formula; space group; system; method; remark; result
CsCeSnSe4; No. 11; -; r2SCAN+rVV10; -; "nearest neighbours (Sn–Se) 2.49 Å; nearest neighbours (Ce–Se) 3.00 Å; nearest neighbours (Cs–Se) 3.46 Å"
Li2Mg6FeGaO8(CO3)2; Pc; -; r2SCAN+U; -; formation energy -2.37 eV per atom
Li2TaO3; No. 70; -; r2SCAN shifted to the HSE06 gap; -; "refractive index at long wavelengths 2.21; electronic permittivity 4.90; refractive index at 589 nm 2.66; birefringence at long wavelengths 0.553; birefringence at 589 nm 0.737; onset of direct absorption at 1 per μm 1.82 eV"
Ni2Pt; Cmcm; -; DFT-r2SCAN; -; volume 12.3 Å³ per atom
PdAuTeO6; No. 15; 600 K; DFT-r2SCAN; -; "median speed (heat carriers along the best direction) 1.9 km/s; median lifetime (heat carriers along the best direction) 10 ps"
CaCu3Sn4O12; No. 204; -; r2SCAN and HSE06; -; "strongest infrared line 498 cm-1; strongest infrared line's intensity 3538 km/mol; total infrared intensity 13485 km/mol; highest polar longitudinal frequency 728 cm-1"
LuGaO3; No. 185; (21-30) facet; DFT-r2SCAN; -; surface energy 1.17 J/m²
Y2IrAuIn4; Amm2; -; DFT-r2SCAN; -; states at the Fermi level 0.35 per eV per atom
Ba2AlSbO6; Fm-3m; -; HISS+SOC; -; bulk modulus 180 GPa
Ca2Sb2S5; No. 14; La_Ca defect, crystallographic site 4e at (0.33, 0.23, 0.17), synthesis conditions most favoring the defect; r2SCAN+rVV10 with HSE06 band edges; further charges may be stable; "formation energy with Fermi level at valence band top (charge +1) -0.84 eV; formation energy with Fermi level at valence band top (charge -1) 3.23 eV"
BaCa2MgSi2O8; P-3; -; DFT-r2SCAN; -; "hole mass (in the ab plane) 14 m_e; hole mass (along c) 3.0 m_e"
RbNaLi6Si2O8; No. 12; -; DFT-r2SCAN; "has imaginary modes; without LO-TO splitting"; highest zone-center phonon 940 cm⁻¹
Te3Se; No. 65; -; r2SCAN+rVV10; -; "absorption of a small sphere in water (400 to 700 nm) 2.4 μm²/μm³; absorption of a small sphere in water (700 to 1350 nm) 0.35 μm²/μm³"
Sc3SiTe2; No. 12; -; PET-OMat-S (machine-learned potential); -; volume 24.0 Å³ per atom
Sc4Mn; No. 87; NM calculation; DFT-r2SCAN; -; formation energy 0.15 eV per atom
Ba6Sc2Al4O15; No. 13; (100) facet; DFT-r2SCAN; with the H2O split; adsorption energy of H2O -1.60 eV
SrFeAl9; No. 194; -; DFT-r2SCAN; -; "states at the Fermi level per eV per atom of its element (Sr 4d) 0.14; states at the Fermi level per eV per atom of its element (Fe 3d) 0.41; states at the Fermi level per eV per atom of its element (Al 3p) 0.22"
PbFCl-type yttrium fluorosulfide; -; -; DFT-r2SCAN; -; electron effective mass 0.41 electron masses
LiCdTeI; No. 160; -; r2SCAN+rVV10; -; "hole mass (in the ab plane) 0.44 m_e; hole mass (along c) 11 m_e"
YbPt5; P6/mmm; +0.8% uniaxial strain along [0001]; DFT-PBEsol; doubtful: two programs disagree under PBEsol; density of states within about 0.2 eV of the Fermi level 0.586 states/eV per atom
WRh3; P63/mmc; Mo substituting for W, 1 in 6; DFT-r2SCAN; -; "lattice constant a 5.465 Å; lattice constant c 4.341 Å; mean distance from the doped site to its 12 nearest neighbours 2.708 Å; change in volume per atom -0.043 %"
βII-lithium zinc silicate; -; -; DFT-r2SCAN; -; "rms displacement along one axis at 0 K (Li) 0.078 Å; rms displacement along one axis at 0 K (Zn) 0.042 Å; rms displacement along one axis at 0 K (Si) 0.041 Å; rms displacement along one axis at 0 K (O) 0.054 Å"
BaIn2PbCl6; No. 146; at the lattice parameters of SrIn2PbCl6; WC; -; calculated smallest direct gap 3.007 eV
Ca3BAsO3; No. 194; -; DFT-r2SCAN; -; volume 16.9 Å³ per atom
V3Ir/aluminum nitride (10-10); -; -; DFT-r2SCAN; -; interface energy 2.30 J/m²
NbRu2Al; Fm-3m; Bi substituting for Nb, 1 in 8; DFT-PBEsol; -; substitution energy 2.64 eV
Sr3Mn2MoO9; No. 164; -; r2SCAN+U; -; "sunlight absorbed by an opaque piece 77 %; daylight through a 10 nm film 71 %; width of hyperbolic range 0.00 eV; mean interband ε2 from 800 to 2500 nm 6.4"
BaCoNb2O8; No. 2; -; DFT-HSE06; -; calculated least direct gap 3.01 eV
TaV2Rh3Ni6; No. 12; +3% (100) biaxial strain; DFT-r2SCAN; doubtful; energy relative to the unstrained cell 30.47 meV/atom
NaCa2ReO6; P21/c; -; DFT-HSE06; -; calculated band gap 3.62 eV
Mg4Au3; No. 166; -; DFT-r2SCAN; -; formation energy -0.57 eV per atom
TaVGaC; P-3m1; -; DFT-r2SCAN; -; "shear modulus 115 GPa; Young's modulus 289 GPa; Poisson ratio 0.25; density 9.97 g/cm³; hydrostatic bulk modulus 194 GPa; universal anisotropy index 0.47"